Al-Zr-Au compound AlZr<sub>2</sub>Au<sub>3</sub> [P4/mmm] | DFT (LDA) | computed band gap 0.00 eV
ordered Hf<sub>0.5</sub>Zr<sub>0.5</sub>Si [Amm2] | MS2 | density of electronic states g(E) within roughly 0.2 eV on either side of the Fermi level 0.252 states/eV per atom | average v<sub>F</sub> 5.014 10⁵ m/s